HoCoO3 (Pnma) was studied in HSE06+D3, where its volume of the conventional unit cell equals 196.2 Å³ and its number of atoms in the cell equals 20.

Within BLYP, wurtzite indium monoantimonide is found to have a unit-cell volume (4 atoms) of 157.9 Å³.

Within PET-MAD-S 1.6 (machine-learned potential), VW2NbC4 (Cmmm) is found to have a cell volume V (Z = 2) of 163.9 Å³.

Within r2SCAN+rVV10, zinc-blende beryllium selenide is found to have a volume of the unit cell (8 atoms) of 136.4 Å³.

Within DFT-r2SCAN, Lu2Zr3O9 (P-1) is found to have a cell volume V (Z = 2) of 339.6 Å³ and a volume per atom of 12.13 Å³.

Sn2OF5 (C2/m) was studied in DFT-PBE, where its volume of the unit cell (32 atoms) equals 489.7 Å³ and its volume per atom equals 15.30 Å³.

Sr2CeOsO6 (P21/c) was studied in DFT-r2SCAN, where its volume of the unit cell equals 284.0 Å³ and its number of formula units Z equals 2.

LiPbGe (P63/mmc) was studied in MACE-MPA-0 (machine-learned potential), where its unit cell volume equals 138.5 Å³ and its number of formula units Z equals 2.

Within DFT-r2SCAN, Ti2SnO6 (P21/c) is found to have a cell volume V (Z = 2) of 197.8 Å³.

PtMoO4 (P21212) was studied in PET-MAD-S 1.6 (machine-learned potential), where its unit cell volume (12 atoms) equals 133.1 Å³ and its volume per atom equals 11.09 Å³.

Ca2Zn5Ge (Cmcm) was studied in DFT-r2SCAN, where its cell volume V equals 615.0 Å³, its number of formula units Z equals 4 and its volume per atom equals 19.22 Å³.

GaSb (gallium(III) antimonide) was studied in DFT-PBE, where its cell volume V (Z = 4) equals 239.9 Å³.

K2Ca(CN2)2 (P-4) was studied in DFT-HSE06, where its cell volume (Z = 1) equals 197.4 Å³ and its volume per atom equals 21.93 Å³.

Ba2DyBiO6 (Fm-3m) was studied in DFT-r2SCAN, where its unit cell volume (40 atoms) equals 637.2 Å³ and its volume per atom equals 15.93 Å³.

Within DFT-r2SCAN, VO (vanadium(II) oxide) (P63/mmc) is found to have a volume of the unit cell (Z = 2) of 38.72 Å³.

Within r2SCAN+rVV10, Cs2Te (dicesium telluride) (Pnma) is found to have a unit cell volume (12 atoms) of 583.1 Å³ and a volume per atom of 48.59 Å³.

Within DFT-PBEsol, pyrochlore ytterbium dititanate (remark: doubtful) is found to have a unit cell volume (Z = 8) of 983.4 Å³.

K4ZnMnV4O14 (P42/m) was studied in r2SCAN+U, where its volume of the unit cell (48 atoms) equals 803.0 Å³.

Within DFT-PBEsol, Co3NiSi4 (R3) is found to have a cell volume V (hexagonal axes) of 255.9 Å³, a number of atoms in the cell of 24 and a volume per atom of 10.66 Å³.

Within DFT-r2SCAN, Ba3YO4 (C2/m) is found to have a conventional cell volume of 300.3 Å³, a number of formula units Z of 2 and a volume per atom of 18.77 Å³.

TiNbVBi (I4/mmm) was studied in DFT-PBEsol, where its volume of the conventional unit cell (16 atoms) equals 283.6 Å³.

Within SevenNet-0 (machine-learned potential), In2PSb (P4/mmm) is found to have a volume of the conventional unit cell of 99.85 Å³ and a number of formula units Z of 1.

Sr2NiRhO6 (I4/m) was studied in r2SCAN+U, where its unit cell volume (Z = 2) equals 240.2 Å³.

EuAuAs (P63/mmc) was studied in DFT-r2SCAN, where its cell volume V (Z = 2) equals 142.0 Å³.